Computed values

HSE12 run on HfTiZr2N (hafnium titanium zirconium nitride) (Pmmm) finished: cell volume (5 atoms) = 87.00 Å³
PBEsol run on CaZrO3 (calcium zirconium oxide) (R3c) finished: volume of the unit cell (hexagonal axes) = 391.8 Å³, number of formula units Z = 6, volume per atom = 13.06 Å³